{"formula": "Mg3Ir4Si", "sg": "I4/mmm", "xc": "r2SCAN", "energy above hull [meV/atom]": 23, "cohesive energy [eV/atom]": 5.32, "states at Fermi level [per eV per atom]": 0.25, "unenhanced Sommerfeld coefficient [mJ/(mol K²)]": 4.80, "density [g/cm³]": 12.9, "formation energy with spin-orbit coupling [eV/atom]": -0.509}
{"formula": "Y3RhPt2In3", "sg": "P-62m, No. 189", "xc": "r2SCAN", "energy above hull [meV/atom]": 0.0, "cohesive energy [eV/atom]": 5.08, "states at Fermi level [per eV per atom]": 0.80, "unenhanced Sommerfeld coefficient [mJ/(mol K²)]": 17.01, "density [g/cm³]": 9.48, "formation energy with spin-orbit coupling [eV/atom]": -1.037}